With HSE06 + SOC, we obtain for rhombohedral ordered GeSe0.5S0.5 (R3m) an undoped conductivity σ divided by scattering time τ at room temperature of 1.2e-05 ×10¹⁸ per Ω m s, an undoped conductivity σ divided by scattering time τ at 600 K of 0.018 ×10¹⁸ per Ω m s and an undoped conductivity σ divided by scattering time τ at 900 K of 0.25 ×10¹⁸ per Ω m s.
Calculations on delta′-NbN (P6_3/mmc) with r2SCAN + SOC (remark: The undoped crystal's own electrons and holes change the coefficient by 10 μV/K or more up to 10²¹ per cm³ at 300 K, up to 10²¹ at 600 K and up to 10²¹ at 900 K, and the second set's often at heavier doping and lower temperature too. Those values hang on the overlap, and on giving electrons and holes the same relaxation time. r2SCAN can close a real gap. HSE06 gives these bands no gap) yield a σ_a/τ (undoped, 300 K) of 170 ×10¹⁸ per Ω m s, a σ_a/τ (undoped, 600 K) of 170 ×10¹⁸ per Ω m s, a σ_a/τ (undoped, 900 K) of 180 ×10¹⁸ per Ω m s, a ratio of c-axis electrical conductivity to relaxation time at room temperature without doping of 240 ×10¹⁸ per Ω m s, a ratio of c-axis electrical conductivity to relaxation time at 600 K without doping of 240 ×10¹⁸ per Ω m s and a ratio of c-axis electrical conductivity to relaxation time at 900 K without doping of 240 ×10¹⁸ per Ω m s.
Calculations on tetragonal BaGe2As2 (P4_2mc) with HSE06 + SOC yield a σ_a/τ (undoped, 600 K) of 0.0055 ×10¹⁸ per Ω m s, a σ_a/τ (undoped, 900 K) of 0.095 ×10¹⁸ per Ω m s, a ratio of c-axis electrical conductivity to relaxation time at 600 K without doping of 0.0037 ×10¹⁸ per Ω m s and a ratio of c-axis electrical conductivity to relaxation time at 900 K without doping of 0.062 ×10¹⁸ per Ω m s.
Calculations on orthorhombic SrCaZnSbAs (Cmc2_1) with r2SCAN + SOC (remark: The undoped crystal's own electrons and holes change the coefficient by 10 μV/K or more up to 10¹⁸ per cm³ at 900 K, and the second set's often at heavier doping and lower temperature too. Those values hang on the gap, and on giving electrons and holes the same relaxation time. r2SCAN usually makes a gap too narrow. HSE06 gives these bands a gap of 0.83 eV) yield a ratio of c-axis electrical conductivity to relaxation time at room temperature without doping of 3.4e-06 ×10¹⁸ per Ω m s, a ratio of c-axis electrical conductivity to relaxation time at 600 K without doping of 0.0044 ×10¹⁸ per Ω m s and a ratio of c-axis electrical conductivity to relaxation time at 900 K without doping of 0.064 ×10¹⁸ per Ω m s.
With HSE06 + SOC, we obtain for stannite-type Cu2HgGeS4 an undoped conductivity σ divided by scattering time τ at 600 K of 0.00010 ×10¹⁸ per Ω m s and an undoped conductivity σ divided by scattering time τ at 900 K of 0.0071 ×10¹⁸ per Ω m s.
Calculations on monoclinic Y2SnSe4 (C2/m) with HSE06 + SOC yield an undoped conductivity σ divided by scattering time τ at 600 K of 6.2e-05 ×10¹⁸ per Ω m s and an undoped conductivity σ divided by scattering time τ at 900 K of 0.0054 ×10¹⁸ per Ω m s.
With r2SCAN + SOC, we obtain for monoclinic Ag2PO3F (C2/c) (remark: The undoped crystal's own electrons and holes change the coefficient by 10 μV/K or more up to 10¹⁸ per cm³ at 900 K, and the second set's often at heavier doping and lower temperature too. Those values hang on the gap, and on giving electrons and holes the same relaxation time. r2SCAN usually makes a gap too narrow. HSE06 gives these bands a gap of 2.65 eV; The holes are so heavy that they may hop rather than move in bands, which the calculation assumes) an intrinsic σ/τ along the most conductive axis at 900 K of 0.0042 ×10¹⁸ per Ω m s, a second-largest principal value of intrinsic σ/τ at 900 K of 0.0035 ×10¹⁸ per Ω m s and a relaxation-time-normalized conductivity at 900 K (undoped, third-highest principal value) of 0.0033 ×10¹⁸ per Ω m s.
With r2SCAN + SOC, we obtain for monoclinic ordered Hf0.5Ti0.5S2 (P2/m) (remark: The undoped crystal's own electrons and holes change the coefficient by 10 μV/K or more up to 10¹⁹ per cm³ at 600 K and up to 10¹⁹ at 900 K, and the second set's often at heavier doping and lower temperature too. Those values hang on the gap, and on giving electrons and holes the same relaxation time. r2SCAN usually makes a gap too narrow. HSE06 gives these bands a gap of 1.08 eV) a relaxation-time-normalized conductivity at room temperature (undoped, third-highest principal value) of 7.7e-05 ×10¹⁸ per Ω m s, a relaxation-time-normalized conductivity at 600 K (undoped, third-highest principal value) of 0.052 ×10¹⁸ per Ω m s and a relaxation-time-normalized conductivity at 900 K (undoped, third-highest principal value) of 0.64 ×10¹⁸ per Ω m s.
Calculations on Li2AuTl (F-43m) with r2SCAN + SOC (remark: The undoped crystal's own electrons and holes change the coefficient by 10 μV/K or more up to 10²¹ per cm³ at 300 K, up to 10²¹ at 600 K and up to 10²¹ at 900 K, and the second set's often at heavier doping and lower temperature too. Those values, of which some even have their sign reversed, hang on the overlap, and on giving electrons and holes the same relaxation time. r2SCAN can close a real gap. HSE06 gives these bands no gap) yield an undoped conductivity σ divided by scattering time τ at room temperature of 980 ×10¹⁸ per Ω m s, an undoped conductivity σ divided by scattering time τ at 600 K of 970 ×10¹⁸ per Ω m s and an undoped conductivity σ divided by scattering time τ at 900 K of 970 ×10¹⁸ per Ω m s.
With r2SCAN + SOC, we obtain for monoclinic SrAgScS3 (P2_1/m) (remark: The undoped crystal's own electrons and holes change the coefficient by 10 μV/K or more up to 10¹⁸ per cm³ at 900 K, and the second set's often at heavier doping and lower temperature too. Those values hang on the gap, and on giving electrons and holes the same relaxation time. r2SCAN usually makes a gap too narrow. HSE06 gives these bands a gap of 1.61 eV) an undoped conductivity σ divided by scattering time τ at 600 K of 0.00037 ×10¹⁸ per Ω m s and an undoped conductivity σ divided by scattering time τ at 900 K of 0.016 ×10¹⁸ per Ω m s.
With r2SCAN + SOC, we obtain for monoclinic ordered AuBSe0.5S1.5 (C2) an intrinsic σ/τ along the most conductive axis at 900 K of 0.00031 ×10¹⁸ per Ω m s, a second-largest principal value of intrinsic σ/τ at 900 K of 0.00027 ×10¹⁸ per Ω m s and a relaxation-time-normalized conductivity at 900 K (undoped, third-highest principal value) of 0.00026 ×10¹⁸ per Ω m s.
With r2SCAN + SOC, we obtain for monoclinic Tc2P3 (C2/m) (remark: The undoped crystal's own electrons and holes change the coefficient by 10 μV/K or more up to 10²¹ per cm³ at 300 K, up to 10²¹ at 600 K and up to 10²¹ at 900 K, and the second set's often at heavier doping and lower temperature too. Those values hang on the overlap, and on giving electrons and holes the same relaxation time. r2SCAN can close a real gap. HSE06 gives these bands no gap) a relaxation-time-normalized conductivity at room temperature (undoped, third-highest principal value) of 55 ×10¹⁸ per Ω m s, a relaxation-time-normalized conductivity at 600 K (undoped, third-highest principal value) of 58 ×10¹⁸ per Ω m s and a relaxation-time-normalized conductivity at 900 K (undoped, third-highest principal value) of 60 ×10¹⁸ per Ω m s.
With r2SCAN + SOC, we obtain for tetragonal AgBO2 (I-42d) an undoped conductivity σ divided by scattering time τ at 900 K of 0.00055 ×10¹⁸ per Ω m s.
Calculations on orthorhombic DyAsS (Pnma) with DFT-HSE06 yield a ratio of c-axis electrical conductivity to relaxation time at room temperature without doping of 3.0 ×10¹⁸ per Ω m s, a ratio of c-axis electrical conductivity to relaxation time at 600 K without doping of 7.8 ×10¹⁸ per Ω m s and a ratio of c-axis electrical conductivity to relaxation time at 900 K without doping of 12 ×10¹⁸ per Ω m s.
Calculations on tetragonal NbV3O10 (P-4m2) with r2SCAN + SOC yield an undoped conductivity σ divided by scattering time τ at 900 K of 0.00092 ×10¹⁸ per Ω m s.
With r2SCAN + SOC, we obtain for tetragonal Pt5PbSi (P4/mmm) (remark: The undoped crystal's own electrons and holes change the coefficient by 10 μV/K or more up to 10²¹ per cm³ at 300 K, up to 10²¹ at 600 K and up to 10²¹ at 900 K, and the second set's often at heavier doping and lower temperature too. Those values, of which some even have their sign reversed, hang on the overlap, and on giving electrons and holes the same relaxation time. HSE06 gives these bands no gap) an undoped conductivity σ divided by scattering time τ at room temperature of 130 ×10¹⁸ per Ω m s, an undoped conductivity σ divided by scattering time τ at 600 K of 130 ×10¹⁸ per Ω m s and an undoped conductivity σ divided by scattering time τ at 900 K of 130 ×10¹⁸ per Ω m s.